First-principles data

the Ni-Au-In-Co compound Ni₁₀Au₂In₃Co [Pmmm, No. 47] was studied in DFT-PBEsol, where its conventional cell volume equals 206.7 Å³ and its number of atoms in the cell equals 16.

Within optB88-vdW, rutile TiO2 [P42/mnm] is found to have a cell volume V (6 atoms) of 63.30 Å³ and a volume per atom of 10.55 Å³.